First-principles data

Sc2Pt2GaGe3 [Cm] | r²SCAN | plasma energy ħω_p: 3.31 eV | Fermi-surface rms average of v_F: 5.74 ×10⁵ m/s | product of electrical resistivity ρ and carrier mean free path λ: 27.4 ×10⁻¹⁶ Ω m² | minimum unscreened plasma frequency: 2.43 eV | ω_p,max: 4.08 eV | best-axis ρλ: 18.2 ×10⁻¹⁶ Ω m²